DFT results

orthorhombic ZnMg5N4 (space group Pmmn), at a temperature of 600 K by r²SCAN => 50% thermal conductivity accumulation frequency at 100 nm grain size 96 cm⁻¹, 90% thermal conductivity accumulation frequency at 100 nm grain size 370 cm⁻¹